DFT results

[r²SCAN+U+rVV10] rhombohedral ZnMnBr4 (R-3m, No. 166): cell volume (hexagonal axes, Z = 3) = 465.8 Å³